Simulation summary

r²SCAN+U and HSE06 predicts that Cr2YSr3O8 in P1 has a largest thickness-shear coupling k² of 1.3 %, a maximum e_31,f of 0.46 C m⁻² and a maximum energy harvesting figure of merit of 1.3 GPa.

r²SCAN+rVV10 gives lead monoselenide (PbSe) in P63/mmc a mean Bader effective charge Q_B of Pb of 0.93 e and a mean Bader effective charge Q_B of Se of -0.93 e.

r²SCAN+U+rVV10 predicts that CsTl2VCl6 in R-3 has a ΔE_hull of 59 meV per atom, a volumetric mass density of 4.30 g/cm3 and an energy of formation including the spin-orbit interaction of -1.480 eV atom⁻¹.

r²SCAN+D3(BJ) gives ordered AlP0.25As0.25Sb0.5 in I-4 a hole effective mass (harmonic mean over directions) of 0.301 m0.